Simulation summary

[HISS] SiO2 (silica) (C2), -2.4% (010) biaxial strain: lowest optical phonon frequency at Γ (imaginary shown as negative) = 37.11 cm-1
[GGA-PBEsol] Ag1 Cs5 O2 Te1 (P4/mmm): lowest optical phonon frequency at Γ (imaginary shown as negative) = 31.90 cm-1
[GGA-PBEsol] ruthenium iridium silicide RuIr2Si2 (P-3m1): lowest optical phonon frequency at Γ (imaginary shown as negative) = 123.4 cm-1, basal-plane resistivity due to electron-phonon scattering at room temperature = 9.765 micro-ohm cm, 300 K lattice-scattering resistivity along c = 16.18 micro-ohm cm, λe-ph = 0.333, electronic mean free path ℓ at room temperature = 9.370 nm
[GGA-PBEsol] V2Al3 intermetallic (C2/m), +2% strain applied along the [001] axis: lowest optical phonon frequency at Γ (imaginary shown as negative) = 186.0 cm-1
[MACE-MPA-0 (machine-learned potential)] lithium ruthenium fluoride LiRuF6 (P312): lowest optical phonon frequency at Γ (imaginary shown as negative) = 101.8 cm-1
[GGA-PBEsol] K2TeS3 (potassium thiotellurite) (Cc), using the Ag2TeS3 cell parameters: lowest optical phonon frequency at Γ (imaginary shown as negative) = 43.23 cm-1, ⟨ε∞⟩ = 7.957, directionally averaged long-wavelength refractive index = 2.821
[Stillinger-Weber (force field)] Cd3 S1 Te3 Zn1 (R3m): lowest optical phonon frequency at Γ (imaginary shown as negative) = 37.86 cm-1
[r²SCAN] sodium yttrium silver selenide NaY2AgSe4 (P2/m), under 3 GPa pressure: lowest optical phonon frequency at Γ (imaginary shown as negative) = 34.59 cm-1, ⟨ε∞⟩ = 6.718, directionally averaged long-wavelength refractive index = 2.592
[r²SCAN] tantalum cobalt silicide TaCoSi (F-43m): lowest optical phonon frequency at Γ (imaginary shown as negative) = 268.9 cm-1, lattice thermal conductivity at room temperature, averaged over x, y and z = 34.15 W m⁻¹ K⁻¹, directionally averaged lattice thermal conductivity at room temperature without isotope scattering = 34.30 W m⁻¹ K⁻¹
[GGA-PBEsol] Cl1 Li2 Lu1 O6 (R-3), under 8 GPa pressure: lowest optical phonon frequency at Γ (imaginary shown as negative) = 150.2 cm-1, ⟨ε∞⟩ = 4.298, directionally averaged long-wavelength refractive index = 2.073, double refraction (ne − no) = 0.077
[HSE] Ir3Cu intermetallic (Pmmm): lowest optical phonon frequency at Γ (imaginary shown as negative) = 108.2 cm-1
[r²SCAN] lithium scandium lead oxide LiScPb2O6 (R3), -0.8% strain applied along the [11-20] axis: lowest optical phonon frequency at Γ (imaginary shown as negative) = 122.0 cm-1, ⟨ε∞⟩ = 5.563, directionally averaged long-wavelength refractive index = 2.359
[GGA-PBEsol] Ni5Al intermetallic (Cmmm), -3% strain applied along the [001] axis: lowest optical phonon frequency at Γ (imaginary shown as negative) = 176.8 cm-1
[r²SCAN] zinc hafnium oxide ZnHfO3 (R3c): lowest optical phonon frequency at Γ (imaginary shown as negative) = 80.45 cm-1, ⟨ε∞⟩ = 4.383, directionally averaged long-wavelength refractive index = 2.094, double refraction (ne − no) = -0.031
[r²SCAN] lanthanum tin selenide La4SnSe3 (I4/mmm), +1.6% strain applied along the [100] axis: lowest optical phonon frequency at Γ (imaginary shown as negative) = 66.61 cm-1
[GGA-PBEsol] InGa6P7 (Imm2), +2.4% biaxial strain in the (001) plane, other dimensions held: lowest optical phonon frequency at Γ (imaginary shown as negative) = 59.28 cm-1
[SevenNet-l3i5 (machine-learned potential)] cesium copper lead fluoride Cs2CuPbF6 (Fm-3m), using the Cs2AgPbF6 cell parameters: lowest optical phonon frequency at Γ (imaginary shown as negative) = -116.3 cm-1
[PET-MAD-S 1.6 (machine-learned potential)] Al1 In2 N1 P2 (P3m1): lowest optical phonon frequency at Γ (imaginary shown as negative) = 48.40 cm-1
[HSE] Sc3Ni2Ga intermetallic (P4/mmm): lowest optical phonon frequency at Γ (imaginary shown as negative) = 96.20 cm-1
[r²SCAN] Ca6PtO8 (Fm-3m): lowest optical phonon frequency at Γ (imaginary shown as negative) = 144.8 cm-1, lattice thermal conductivity at room temperature, averaged over x, y and z = 12.38 W m⁻¹ K⁻¹, directionally averaged lattice thermal conductivity at room temperature without isotope scattering = 12.54 W m⁻¹ K⁻¹
[GGA-PBEsol] K1 La1 S1 Te1 (R3m): lowest optical phonon frequency at Γ (imaginary shown as negative) = 89.13 cm-1, lattice thermal conductivity at room temperature, averaged over x, y and z = 2.138 W m⁻¹ K⁻¹, κph(300 K) perpendicular to the c axis = 2.652 W m⁻¹ K⁻¹, lattice thermal conductivity κL along c at room temperature = 1.110 W m⁻¹ K⁻¹, directionally averaged lattice thermal conductivity at room temperature without isotope scattering = 2.163 W m⁻¹ K⁻¹
[r²SCAN] Si2CN4 (Aea2), -2.4% uniaxial strain along [100]: lowest optical phonon frequency at Γ (imaginary shown as negative) = 99.11 cm-1
[MACE-MPA-0 (machine-learned potential)] NbPtZn intermetallic (Cmcm) (remark: doubtful: it relaxed to a cell whose proportions differ from the given one's by over 8%): lowest optical phonon frequency at Γ (imaginary shown as negative) = 68.15 cm-1
[HSE] SrMg2Sn2 (I4/mmm), -1.2% uniaxial strain along [110]: lowest optical phonon frequency at Γ (imaginary shown as negative) = 40.95 cm-1